First-principles data

Task: estimate the r2SCAN result for LaZnAl (Ima2).
Answer: nearest-neighbour Zn–Al distance 2.65 angstrom and nearest-neighbour La–Zn distance 3.17 angstrom

Q: What does r2SCAN+rVV10 give for Co(NH3)3(CN)3 (R-3)?
A: The nearest-neighbour N–H distance is 1.02 angstrom, the nearest-neighbour C–N distance is 1.16 angstrom, the nearest-neighbour Co–C distance is 1.87 angstrom and the nearest-neighbour Co–N distance is 1.96 angstrom.

Task: estimate the r2SCAN result for PdPt4Au (P4/mmm).
Answer: nearest-neighbour Pd–Pt distance 2.77 angstrom, smallest platinum–platinum separation d_min 2.78 angstrom and smallest gold–gold separation d_min 2.79 angstrom

Task: estimate the r2SCAN result for CaBiTi(PO4)3 (R3c).
Answer: nearest-neighbour P–O distance 1.51 angstrom, nearest-neighbour Ti–O distance 1.93 angstrom, nearest-neighbour Bi–O distance 2.26 angstrom and nearest-neighbour Ca–O distance 2.37 angstrom